LaAu2 in P6/mmm was studied in r2SCAN, where its unit cell volume (3 atoms) equals 72.93 Å³.
Cu2PbZrS4 in Pm was studied in PET-OMat-S (machine-learned potential), where its volume of the conventional unit cell equals 162.7 Å³ and its number of formula units Z equals 1.
Within PET-OMAD-S (machine-learned potential), In2GaP2Sb in Cm is found to have a volume of the unit cell (12 atoms) of 314.2 Å³.
SrMg2Lu in P4/mmm was studied in LDA, where its conventional cell volume equals 112.4 Å³ and its number of formula units Z equals 1.
Within r2SCAN, K2IrF6 in P-3m1 is found to have a volume of the unit cell (Z = 1) of 131.9 Å³.
Within BLYP, NiAuIn in Imma is found to have a conventional cell volume of 241.8 Å³ and a number of formula units Z of 4.
Within r2SCAN, CeAu2Ga2 in I4/mmm is found to have a cell volume V (Z = 2) of 203.2 Å³.
Within LAK, hcp Sn in P6_3/mmc is found to have a cell volume of 59.08 Å³, a number of atoms in the cell of 2 and a volume per atom of 29.54 Å³.
Cs7Tl5In2 in Cm was studied in PBE, where its unit cell volume equals 1595 Å³, its number of atoms in the cell equals 28 and its volume per atom equals 56.98 Å³.
Within vdW-DF2, Zr4AuIn3 in P4/mmm is found to have a unit cell volume (Z = 1) of 185.6 Å³.
EuIr4In2Si4 in I-42m was studied in PBE+U, where its cell volume equals 407.0 Å³ and its number of atoms in the cell equals 22.
Within rev-vdW-DF2, Ti2ZrSe5Te in P3m1 is found to have a cell volume (Z = 1) of 212.0 Å³.
NaCl-type BaO was studied in PBEsol, where its volume of the unit cell (Z = 4) equals 165.4 Å³.
Within PBEsol, CaCuP in P6_3/mmc is found to have a cell volume of 107.0 Å³ and a number of formula units Z of 2.
VAu6Zn in P4/mmm was studied in r2SCAN, where its cell volume equals 135.2 Å³ and its number of atoms in the cell equals 8.
Sr2CuSbBr2 in R3m was studied in r2SCAN+rVV10, where its unit-cell volume (hexagonal axes, Z = 3) equals 554.6 Å³.
Within optB88-vdW, La4Zn3Ga in R-3m is found to have a cell volume (hexagonal axes) of 633.5 Å³ and a number of atoms in the cell of 24.
Within r2SCAN, Y3Pt2Au3 in P-62m is found to have a unit cell volume of 170.8 Å³ and a number of formula units Z of 1.
Within r2SCAN+rVV10, SrBe3O4 in P-62c is found to have a unit cell volume of 161.4 Å³ and a number of formula units Z of 2.
Within vdW-DF2, ZnHg2S2Se in C2 (remark: doubtful: it relaxed to a cell whose proportions differ from the given one's by over 8%) is found to have a cell volume V of 326.3 Å³ and a number of formula units Z of 2.
ThTiO4 in P21/c was studied in r2SCAN, where its cell volume V equals 302.2 Å³ and its number of atoms in the cell equals 24.
Within PET-OMAD-S (machine-learned potential), HgZn4Se3Te2 in R3m is found to have a unit-cell volume (hexagonal axes) of 770.5 Å³ and a number of formula units Z of 3.
Within r2SCAN, ZnCd7S2Se4Te2 in Imm2 is found to have a cell volume of 917.3 Å³ and a number of atoms in the cell of 32.
Within r2SCAN, CdZnGeO4 in Pmc21 is found to have a unit cell volume (Z = 2) of 164.5 Å³.
In2Ga in P-62m was studied in rSCAN, where its unit cell volume (Z = 3) equals 214.4 Å³.
Within r2SCAN+U, CuNiF6 in R32 is found to have a cell volume V (hexagonal axes, 48 atoms) of 524.2 Å³.
Within PBEsol, Cu3Al in P4/mmm is found to have a unit cell volume of 48.05 Å³ and a number of formula units Z of 1.
Si2CGe in Pmm2 was studied in PBEsol+D3, where its unit cell volume equals 61.43 Å³ and its number of atoms in the cell equals 4.
Within LDA, Cs2ZnSnSe4 in I-42m is found to have a unit-cell volume (Z = 2) of 478.8 Å³ and a volume per atom of 29.92 Å³.
Within PBEsol, Li2AuGe in F-43m is found to have a unit cell volume (Z = 4) of 232.4 Å³.
Within r2SCAN, BaPtAl3 in I4mm is found to have a unit cell volume of 221.9 Å³ and a number of formula units Z of 2.
Within r2SCAN, Sr2PuRuO6 in P2_1/c is found to have a cell volume of 277.0 Å³ and a number of formula units Z of 2.